Computed values

Crystal  Space group  Functional  Fraction of electron scattering due to polar phonons in the pure crystal at 600 K [%]  Ratio of the maximum n-type power factor along the best axis to the worst-axis power factor at the same carrier concentration (AMSET, 600 K)  AMSET power factor at 600 K and optimal electron doping along the most favourable axis [μW/(cm K²)]  AMSET n-type conductivity at 600 K for n = 10¹⁹ cm⁻³ [S/cm]  μn from AMSET at 600 K and 10¹⁹ electrons/cm³ [cm²/(V s)]
YSb₃S₆  P2₁/m  AMSET without the carriers' screening of phonons (r2SCAN's bands fitted to HSE06's, with spin-orbit coupling)  98  13.3  6.1  13  8
Ag₂CdSiTeS₃  Cm  AMSET without the carriers' screening of phonons (r2SCAN's bands fitted to HSE06's, with spin-orbit coupling)  94  1.3  4.5  97  61